Task: estimate the PET-OMAD-S (machine-learned potential) result for RbScHgBr₆ [P312].
Answer: volume of the conventional unit cell (9 atoms) 323.1 Å³

Q: What does r²SCAN give for Mg₆AgZn [I4/mmm]?
A: The volume of the conventional unit cell is 321.4 Å³ and the number of formula units Z is 2.

Task: estimate the revPBE result for W5Si3-type Cr₅Si₃.
Answer: volume of the conventional unit cell 382.1 Å³ and number of formula units Z 4

Task: estimate the PET-OMat-S (machine-learned potential) result for Au₇Si [Fm-3m].
Answer: volume of the conventional unit cell 565.5 Å³ and number of formula units Z 4

Q: What does r²SCAN give for cubic perovskite CsCaCl₃ [Pm-3m]?
A: The volume of the conventional unit cell is 158.2 Å³, the number of formula units Z is 1 and the volume per atom is 31.63 Å³.

Q: What does r²SCAN+rVV10 give for MgSb₅ [P6₃/mcm]?
A: The volume of the conventional unit cell (Z = 2) is 337.9 Å³.

Task: estimate the r²SCAN+rVV10 result for Ge₃Se₇ [C222₁].
Answer: volume of the conventional unit cell 2212 Å³ and number of formula units Z 8

Q: What does DFT-LDA give for Mg₂B [P-3m1]?
A: The volume of the conventional unit cell is 90.92 Å³ and the number of atoms in the cell is 6.